compound  space group  case  functional  remark  result
zircon-type HfSiO₄  -  lanthanum–lanthanum complex (La_Hf–La_Hf)  HSE06 hybrid DFT  -  net spin moment (charge +1) 3 μB; net spin moment (charge 0) 2 μB; net spin moment (charge -1) 1 μB; net spin moment (charge -2) 0 μB
GdScO3  Pnma  neutral O vacancy, site 8d at 0.2 0.56 0.69, O-rich  r2SCAN meta-GGA  -  formation energy 6.93 eV
MnRuO₇S  P1̄  -  r²SCAN+U+rVV10  -  density 4.31 g/cm³; energy above competing phases 58 meV/atom; states at Fermi level 0.07 per eV per atom
TlCm₃O₆  Cmc2₁  -  r2SCAN meta-GGA  -  mean Bader basin volume (Tl) 19.0 Å³; mean Bader basin volume (Cm) 17.3 Å³; mean Bader basin volume (O) 13.8 Å³
chalcopyrite-type CuPN₂  -  -  r2SCAN meta-GGA  signs depend on the cell's orientation  piezoelectric strain coefficient (d14) 1.4 pC/N; piezoelectric strain coefficient (d36) 0.9 pC/N
Sb2Te3  R-3m  +1.5% biaxial strain in the (10-10) plane  r²SCAN+D3(BJ)  -  volume 32.0 Å³/atom
(110) CuPd₂Ta surface  P4/mmm  6.0 Å film  rev-vdW-DF2  doubtful  density of states within about 0.2 eV of the Fermi level 0.540 states/eV per atom
CsSb₂  C2/m  -  r²SCAN+rVV10  -  field gradient Vzz (Cs) -7.19 ×10²¹ V/m²; field gradient's asymmetry (Cs) 0.82; quadrupole coupling size (Cs) 0.596 MHz; highest NQR line (Cs) 0.119 MHz
kyanite (Al₂SiO₅)  -  aluminum on the silicon site (Al_Si), site 2i at 0.31 0.29 0.67  DD-RSH-CAM  further charges may be stable  transition level above valence band (0/-1) 2.79 eV; transition level below conduction band (0/-1) 7.20 eV
amorphous Ge30P10Se60  -  -  r²SCAN+rVV10  a learned potential made the glass; its conductivities tend to be high  Cahill-Pohl minimum thermal conductivity at 300 K 0.29 W/(m K); Cahill-Pohl minimum thermal conductivity at high temperature 0.30 W/(m K); longitudinal speed of sound 2.40 km/s; transverse speed of sound 1.35 km/s
ScRbTe₂  R3̄m  +1% uniaxial strain along [1-100]  DFT (PBEsol)  -  lowest optical phonon at the zone centre (negative if imaginary) 67.09 cm⁻¹
CuAu-ordered GaSb₀.₅As₀.₅  P4̄m2  Sb 3d core level, reference: antimony, in space group 166  r2SCAN meta-GGA  -  binding energy from the valence band top 527.64 eV; binding energy shift -0.56 eV; initial state part of the shift -0.97 eV; screening part of the shift 0.41 eV